r2SCAN+U run on NbMoO4 in Pca21 finished: net magnetic moment = 0.00 μB/formula unit
DFT (r2SCAN) run on Ir2Pb2O7 pyrochlore finished: net magnetic moment = 0.00 μB/formula unit
DSH run on RbMnCl3 in Pm-3m finished: net magnetic moment = 0.00 μB/formula unit
DFT-PBE run on IrAs3 in Im-3 finished: net magnetic moment = 0.00 μB/formula unit